DFT results

compound & space group & functional & field gradient Vzz (Ta) [×10²¹ V/m²] & field gradient's asymmetry (Ta) & quadrupole coupling size (Ta) [MHz] & highest NQR line (Ta) [MHz] \\
\hline
tetragonal Zr4TaZn5 & P4/mmm, no. 123 & r2SCAN & -0.37 & 0.00 & 28.3 & 6.06 \\